DFT results

With r2SCAN+U+rVV10, we obtain for RbIn$_{2}$TiBr$_{6}$ (P$\bar{1}$, no. 2) a VB effective density of states at 300 K of 3.9e+19 per cm³, an energy separation to the next valence band of the same spin of 0.65 eV and an energy spacing ΔE between the α- and β-spin valence-band tops of 0.60 eV. Calculations on Ag$_{3}$Bi$_{3}$NpS$_{8}$ (R$\bar{3}$m, no. 166) with DFT (r2SCAN) yield a VB effective density of states at 300 K of 1.2e+19 per cm³, an energy separation to the next valence band of the same spin of 0.42 eV and an energy spacing ΔE between the α- and β-spin valence-band tops of 0.33 eV. Calculations on CsNaV$_{2}$Br$_{8}$ (R$\bar{3}$, no. 148) with r2SCAN+U+rVV10 yield a VB effective density of states at 300 K of 7.8e+20 per cm³, an energy separation to the next valence band of the same spin of 0.00 eV and an energy spacing ΔE between the α- and β-spin valence-band tops of 1.12 eV. Calculations on C$_{5}$H$_{6}$N$_{2}$NiO$_{6}$ (P$\bar{1}$, no. 2) with r2SCAN+U+rVV10 yield a VB effective density of states at 300 K of 2.2e+20 per cm³, an energy separation to the next valence band of the same spin of 0.00 eV and an energy spacing ΔE between the α- and β-spin valence-band tops of 0.38 eV. With r2SCAN+U, we obtain for FrMn4O8 (C2/m) a VB effective density of states at 300 K of 3.3e+19 per cm³, an energy separation to the next valence band of the same spin of 2.27 eV and an energy spacing ΔE between the α- and β-spin valence-band tops of 2.12 eV. Calculations on CsTlNbCl$_{6}$ (C2/c, no. 15) with r2SCAN+rVV10 yield a VB effective density of states at 300 K of 1.4e+20 per cm³, an energy separation to the next valence band of the same spin of 0.00 eV and an energy spacing ΔE between the α- and β-spin valence-band tops of 2.11 eV. Calculations on Na3MnOS3 (Cmc21) with DFT (r2SCAN) yield a VB effective density of states at 300 K of 1.9e+20 per cm³, an energy separation to the next valence band of the same spin of 0.00 eV and an energy spacing ΔE between the α- and β-spin valence-band tops of 0.28 eV. With DFT (r2SCAN), we obtain for Pt3 Rb2 S6 U1 (#69) a VB effective density of states at 300 K of 1.2e+20 per cm³, an energy separation to the next valence band of the same spin of 0.06 eV and an energy spacing ΔE between the α- and β-spin valence-band tops of 0.68 eV. With r2SCAN+U, we obtain for Li$_{2}$YbVF$_{8}$ (I$\bar{4}$, no. 82) a VB effective density of states at 300 K of 7.9e+20 per cm³, an energy separation to the next valence band of the same spin of 0.36 eV and an energy spacing ΔE between the α- and β-spin valence-band tops of 1.84 eV. Calculations on Na$_{6}$FeS$_{4}$ (P6$_{3}$mc, no. 186) with DFT (r2SCAN) yield a VB effective density of states at 300 K of 7e+20 per cm³, an energy separation to the next valence band of the same spin of 1.47 eV and an energy spacing ΔE between the α- and β-spin valence-band tops of 0.01 eV. With r2SCAN+U, we obtain for TiTaO$_{4}$ (Pc, no. 7) a VB effective density of states at 300 K of 2.9e+20 per cm³, an energy separation to the next valence band of the same spin of 0.00 eV and an energy spacing ΔE between the α- and β-spin valence-band tops of 2.75 eV. With r2SCAN+U, we obtain for CrPO$_{4}$ (chromic phosphate) (Pnma, no. 62) a VB effective density of states at 300 K of 2.5e+20 per cm³, an energy separation to the next valence band of the same spin of 0.00 eV and an energy spacing ΔE between the α- and β-spin valence-band tops of 0.88 eV. Calculations on RaCo$_{2}$(AsO$_{4}$)$_{2}$ (R$\bar{3}$, no. 148) with r2SCAN+U yield a VB effective density of states at 300 K of 1.4e+21 per cm³, an energy separation to the next valence band of the same spin of 0.29 eV and an energy spacing ΔE between the α- and β-spin valence-band tops of 0.26 eV. With DFT (r2SCAN), we obtain for CaGd$_{4}$ON$_{4}$ (I4/m, no. 87) a VB effective density of states at 300 K of 8.4e+18 per cm³, an energy separation to the next valence band of the same spin of 0.12 eV and an energy spacing ΔE between the α- and β-spin valence-band tops of 0.83 eV. Calculations on LaCeO$_{2}$Te (I4mm, no. 107) with DFT (r2SCAN) yield a VB effective density of states at 300 K of 1.6e+21 per cm³, an energy separation to the next valence band of the same spin of 1.24 eV and an energy spacing ΔE between the α- and β-spin valence-band tops of 1.30 eV. With r2SCAN+U+rVV10, we obtain for TlMnPdCl6 (P1) a VB effective density of states at 300 K of 8.4e+19 per cm³, an energy separation to the next valence band of the same spin of 0.10 eV and an energy spacing ΔE between the α- and β-spin valence-band tops of 0.11 eV. With DFT (r2SCAN), we obtain for RaNbF6 (C2/m) a VB effective density of states at 300 K of 2.6e+21 per cm³. With r2SCAN+rVV10, we obtain for C$_{7}$H$_{3}$NO$_{6}$U (P2$_{1}$/c, no. 14) a VB effective density of states at 300 K of 2.6e+20 per cm³ and a ΔE(VB1–VB2) of 0.00 eV. Calculations on MnCr$_{2}$Se$_{4}$ (Fd$\bar{3}$m, no. 227) with DFT (r2SCAN) yield a VB effective density of states at 300 K of 7.7e+19 per cm³, an energy separation to the next valence band of the same spin of 0.00 eV and an energy spacing ΔE between the α- and β-spin valence-band tops of 1.05 eV. With DFT (r2SCAN), we obtain for AgCuInCl$_{6}$ (C2, no. 5) a VB effective density of states at 300 K of 2.2e+19 per cm³, an energy separation to the next valence band of the same spin of 0.56 eV and an energy spacing ΔE between the α- and β-spin valence-band tops of 0.24 eV. With r2SCAN+rVV10, we obtain for Ag$_{2}$NpBr$_{5}$ (P1, no. 1) a VB effective density of states at 300 K of 4.9e+20 per cm³, an energy separation to the next valence band of the same spin of 0.06 eV and an energy spacing ΔE between the α- and β-spin valence-band tops of 0.78 eV. With DFT (r2SCAN), we obtain for FrRb(O$_{2}$)$_{2}$ (C2/m, no. 12) a VB effective density of states at 300 K of 2.8e+20 per cm³, an energy separation to the next valence band of the same spin of 0.12 eV and an energy spacing ΔE between the α- and β-spin valence-band tops of 0.56 eV. Calculations on Na$_{3}$CeNp$_{2}$Te$_{6}$ (C2/m, no. 12) with r2SCAN+rVV10 yield a VB effective density of states at 300 K of 2e+20 per cm³, an energy separation to the next valence band of the same spin of 0.00 eV and an energy spacing ΔE between the α- and β-spin valence-band tops of 0.94 eV. With r2SCAN+U, we obtain for BaFe4Ti2O11 (C2/c) a VB effective density of states at 300 K of 1.9e+20 per cm³, an energy separation to the next valence band of the same spin of 0.02 eV and an energy spacing ΔE between the α- and β-spin valence-band tops of 0.28 eV.